First-principles data

With PBE0, we obtain for Ga on Al's site next to interstitial O in alpha-Al2O3 [R-3c] (remark: the host may rearrange around Ga_Al–O_i(+2)) a binding energy (positive if they attract) (Ga_Al(+1) + O_i(+1) → Ga_Al–O_i(+2)) of 0.15 eV.
Calculations on NbMnSi [Pnma] with r2SCAN yield a shear modulus of 123 GPa and a Young's modulus of 301 GPa.
With PET-MAD-S 1.6 (machine-learned potential), we obtain for orthorhombic InGa2Al2N5 [Imm2] a bulk modulus of 184 GPa.
With r2SCAN, we obtain for hexagonal ScZnGa [P6_3/mmc] a colour CIELAB (L*) of 73, a colour CIELAB (a*) of 1, a colour CIELAB (b*) of 5 and a colour CIELAB (C*) of 5.
Calculations on Np(BF4)3 [P63/m] with r2SCAN yield an electron density of states mass of 48 m_e, an effective density of conduction states at 300 K of 8.4e+21 per cm³, a distance to the next conduction band of its spin of 0.00 eV, a hole density of states mass of 38 m_e, an effective density of valence states at 300 K of 6e+21 per cm³ and a distance to the next valence band of its spin of 0.00 eV.
With r²SCAN+SOC, we obtain for monoclinic Na2CaP2S6·8H2O [C2/c] a valence spin splitting of 0.00 meV, a valence spin splitting coefficient α of 0.00 eV Å, a conduction spin splitting of 0.00 meV and a conduction spin splitting coefficient α of 0.00 eV Å.
With PBEsol, we obtain for monoclinic Ba2P2O7 (barium pyrophosphate) [C2/m] (remark: without LO-TO splitting) a highest zone-center phonon of 1051 cm⁻¹.
With SevenNet-l3i5+D3(BJ) (machine-learned potential), we obtain for monoclinic Y2ZnSnO6 [C2/m] a volume of 13 Å³ per atom.
Calculations on orthorhombic Na2S5 (110) deposited on hexagonal InGaO3 (0001) with r²SCAN+rVV10 yield a work of separation of 0.59 J/m², a shortest distance across of 2.27 Å and an interface dipole of -0.24 eV.
With r2SCAN, we obtain for the (010) monoclinic Cs2CuSbO4 surface [P2_1/m] a surface energy of 0.3 J/m².
With r2SCAN, we obtain for orthorhombic Ca6Al2Sb [Immm] a plasma frequency of 1.79 eV, a rms Fermi velocity of 2.57 ×10⁵ m/s, a resistivity times mean free path of 44.3 ×10⁻¹⁶ Ω m², a lowest plasma frequency of 1.42 eV, a highest plasma frequency of 2.13 eV and a resistivity times mean free path along best axis of 35.7 ×10⁻¹⁶ Ω m².
Calculations on tetragonal Ni3P (110) deposited on cubic BaF2 (111), coincidence cell 2 with r²SCAN+rVV10 (remark: this method failed a lab check: work of separation) yield a work of separation of 0.536 J/m².
With PET-OMat-S (machine-learned potential), we obtain for rhombohedral LaPt4Al3 [R-3m] ((11-20) plane strained biaxially by +2.25%, remaining dimensions unchanged) a lowest optical phonon at the zone centre (negative if imaginary) of 55.34 cm⁻¹.
With r2SCAN, we obtain for orthorhombic Pd3CuGa2 [Ibam] a resistivity times mean free path along worst axis of 15.6 ×10⁻¹⁶ Ω m².
With HISS, we obtain for tialite (aluminum titanate) a theoretical widest gap near the Fermi level of 5.563 eV and a theoretical gap between filled and empty levels of 5.563 eV.
Calculations on tetragonal BeIn4Ga2F8 [I-4m2] with r²SCAN+rVV10 yield a magnetic moment of 0.0 μB per atom.